Simulation summary

* Mg₄CdSe₅ [#82]: r2SCAN modulus of rigidity 17 GPa, Young modulus 46 GPa
* Zr3ZnGa3 [C2/m]: r2SCAN modulus of rigidity 77.8 GPa, Young modulus 192 GPa, Poisson ratio (ν) 0.24, density ρ 7.10 g/cc, incompressibility K 122 GPa, universal anisotropy index A^U 0.48
* Sr₄BiSbTe [#24]: r2SCAN+rVV10 modulus of rigidity 22 GPa, Young modulus 55 GPa
* CaCo₂SiB [#107]: r2SCAN modulus of rigidity 72.0 GPa, Young modulus 169 GPa, Poisson ratio (ν) 0.17, density ρ 4.78 g/cc, incompressibility K 71.8 GPa, universal anisotropy index A^U 1.7
* Ta₃W₆Mo [#123]: r2SCAN modulus of rigidity 123 GPa, Young modulus 322 GPa
* Cu₃(PO₄)₂ (copper(II) phosphate) [#2]: r2SCAN modulus of rigidity 48.0 GPa, Young modulus 119 GPa, Poisson ratio (ν) 0.24, density ρ 4.44 g/cc, incompressibility K 60.3 GPa, universal anisotropy index A^U 2.7
* Cs₂NaHoCl₆ [#225]: r2SCAN+rVV10 modulus of rigidity 14.6 GPa, Young modulus 36.6 GPa, Poisson ratio (ν) 0.26, density ρ 3.71 g/cc, incompressibility K 25.0 GPa, universal anisotropy index A^U 0.35
* Zr₄Co₃Ni [#25]: r2SCAN modulus of rigidity 29.5 GPa, Young modulus 82.4 GPa, Poisson ratio (ν) 0.40, density ρ 7.61 g/cc, incompressibility K 130 GPa, universal anisotropy index A^U 7.2
* Sc₁₀As₃Se₃ [#189]: r2SCAN modulus of rigidity 53.8 GPa, Young modulus 135 GPa, Poisson ratio (ν) 0.25, density ρ 4.90 g/cc, incompressibility K 90.7 GPa, universal anisotropy index A^U 0.14
* KAlAs2O7 [P-1]: r2SCAN modulus of rigidity 44.0 GPa, Young modulus 105 GPa, Poisson ratio (ν) 0.20, density ρ 3.69 g/cc, incompressibility K 53.7 GPa, universal anisotropy index A^U 0.75; vs lab value: density = 3.712 g/cm³ (triclinic, calculated from lattice parameters, X-ray diffraction)
* TiSnSe₄ [#12]: r2SCAN+rVV10 modulus of rigidity 17.4 GPa, Young modulus 44.6 GPa, Poisson ratio (ν) 0.28, density ρ 5.48 g/cc, incompressibility K 26.8 GPa, universal anisotropy index A^U 3.3
* Ag₃GeTe₄ [#121]: r2SCAN+rVV10 modulus of rigidity 10 GPa, Young modulus 27 GPa
* SrLaCuO₄ [#107]: r2SCAN modulus of rigidity 79.1 GPa, Young modulus 201 GPa, Poisson ratio (ν) 0.27, density ρ 6.41 g/cc, incompressibility K 147 GPa, universal anisotropy index A^U 0.10
* Ti₂NbC [#12]: r2SCAN modulus of rigidity 55 GPa, Young modulus 148 GPa
* La₃Mg₃Ir₂Au [#189]: r2SCAN modulus of rigidity 27.3 GPa, Young modulus 73.3 GPa, Poisson ratio (ν) 0.34, density ρ 8.53 g/cc, incompressibility K 76.9 GPa, universal anisotropy index A^U 0.27
* CaSc₂TiO₆ [#146]: r2SCAN modulus of rigidity 76.4 GPa, Young modulus 200 GPa, Poisson ratio (ν) 0.31, density ρ 3.84 g/cc, incompressibility K 170 GPa, universal anisotropy index A^U 0.31
* Sc₂MgSn₃ [#15]: r2SCAN modulus of rigidity 30.9 GPa, Young modulus 80.3 GPa, Poisson ratio (ν) 0.30, density ρ 5.68 g/cc, incompressibility K 65.6 GPa, universal anisotropy index A^U 2.4
* MgCoGe₂O₆ [#2]: r2SCAN+U modulus of rigidity 66.1 GPa, Young modulus 170 GPa, Poisson ratio (ν) 0.29, density ρ 4.91 g/cc, incompressibility K 129 GPa, universal anisotropy index A^U 0.42
* ScHf2Al2 [P4/mbm]: r2SCAN modulus of rigidity 72.0 GPa, Young modulus 176 GPa, Poisson ratio (ν) 0.23, density ρ 7.53 g/cc, incompressibility K 107 GPa, universal anisotropy index A^U 0.75
* P2-sodium cobalt oxide [#194]: r2SCAN modulus of rigidity 96 GPa, Young modulus 239 GPa
* BaCa₇Mg₅ [#44]: r2SCAN modulus of rigidity 10.8 GPa, Young modulus 27.8 GPa, Poisson ratio (ν) 0.29, density ρ 1.91 g/cc, incompressibility K 21.8 GPa, universal anisotropy index A^U 0.65
* LaCu4Ga [Cmmm]: r2SCAN modulus of rigidity 42 GPa, Young modulus 111 GPa
* Tl₄CdV₅O₁₅Cl [#75]: r2SCAN modulus of rigidity 17.6 GPa, Young modulus 45.5 GPa, Poisson ratio (ν) 0.29, density ρ 5.30 g/cc, incompressibility K 26.1 GPa, universal anisotropy index A^U 2.2
* Na₂NiAlO₄ [#74]: r2SCAN modulus of rigidity 105 GPa, Young modulus 256 GPa
* TlBaPS₄ [#11]: r2SCAN+rVV10 modulus of rigidity 12.4 GPa, Young modulus 31.3 GPa, Poisson ratio (ν) 0.26, density ρ 4.45 g/cc, incompressibility K 20.9 GPa, universal anisotropy index A^U 1.0
* Ba₂AuSe [#63]: r2SCAN+rVV10 modulus of rigidity 15.6 GPa, Young modulus 40.7 GPa, Poisson ratio (ν) 0.31, density ρ 6.56 g/cc, incompressibility K 34.3 GPa, universal anisotropy index A^U 0.76
* Mg9Ni8O18 [P321]: r2SCAN+U modulus of rigidity 111 GPa, Young modulus 276 GPa
* CaLa₂GeO₆ [#148]: r2SCAN modulus of rigidity 55.7 GPa, Young modulus 148 GPa, Poisson ratio (ν) 0.33, density ρ 6.16 g/cc, incompressibility K 142 GPa, universal anisotropy index A^U 1.6
* melilite-type Ho₂Be₂GeO₇: r2SCAN+rVV10 modulus of rigidity 92 GPa, Young modulus 235 GPa
* La₂NiGaO₆ [#12]: r2SCAN+U modulus of rigidity 63.2 GPa, Young modulus 168 GPa, Poisson ratio (ν) 0.33, density ρ 7.15 g/cc, incompressibility K 164 GPa, universal anisotropy index A^U 1.6
* Zr₃BiTe [#129]: r2SCAN+rVV10 modulus of rigidity 34 GPa, Young modulus 82 GPa
* α-Sr₂VO₄: r2SCAN modulus of rigidity 79 GPa, Young modulus 201 GPa